First-principles data

- Rb$_2$Cr$_2$TiSe$_6$ (C2/m): r2SCAN+rVV10 E above hull 14 meV per atom, cohesive energy (E$_{coh}$) 3.94 eV/atom, ρ 4.65 g/cm3
- Tl$_2$HfO$_3$ (P2$_1$/m): r2SCAN+rVV10 E above hull 61 meV per atom, cohesive energy (E$_{coh}$) 5.53 eV/atom, ρ 9.98 g/cm3, formation energy per atom including spin-orbit coupling -2.163 eV/atom
- CoBr$_2$·6H$_2$O (C2/m): r2SCAN+U+rVV10 E above hull 0.0 meV per atom, ρ 2.57 g/cm3; vs observed: density = 2.46 g/cm³ (298 K)
- Ba$_2$CeCdS$_5$ (Cmc2$_1$): r2SCAN+rVV10 E above hull 6 meV per atom, cohesive energy (E$_{coh}$) 4.82 eV/atom, ρ 4.75 g/cm3
- KAg₂UCl₈ (P-1, no. 2): r2SCAN+U E above hull 64 meV per atom, ρ 3.46 g/cm3
- GdSbAt$_6$ (C2): r2SCAN+rVV10 E above hull 7 meV per atom, ρ 7.07 g/cm3, formation energy per atom including spin-orbit coupling -0.651 eV/atom
- SiH$_2$Br$_2$ (Fdd2): r2SCAN+rVV10 E above hull 13 meV per atom, cohesive energy (E$_{coh}$) 2.95 eV/atom, ρ 2.76 g/cm3
- Li$_3$SmTb$_2$S$_6$ (C2/m): DFT-r2SCAN (remark: 4f levels left out) E above hull 1 meV per atom, ρ 4.51 g/cm3
- LaAcAs₂ (R-3m, no. 166): r2SCAN+rVV10 E above hull 7 meV per atom, cohesive energy (E$_{coh}$) 5.35 eV/atom, ρ 6.86 g/cm3, formation energy per atom including spin-orbit coupling -1.800 eV/atom
- C$_{11}$H$_7$Br$_2$N$_5$O$_6$ (P-1): r2SCAN+rVV10 E above hull 434 meV per atom, cohesive energy (E$_{coh}$) 4.86 eV/atom, ρ 2.16 g/cm3
- Tl3S5 (P-1): r2SCAN+rVV10 E above hull 44 meV per atom, cohesive energy (E$_{coh}$) 3.02 eV/atom, ρ 6.09 g/cm3, formation energy per atom including spin-orbit coupling -0.155 eV/atom
- NiBSe$_3$ (C2/m): r2SCAN+rVV10 E above hull 27 meV per atom, cohesive energy (E$_{coh}$) 4.14 eV/atom, ρ 5.65 g/cm3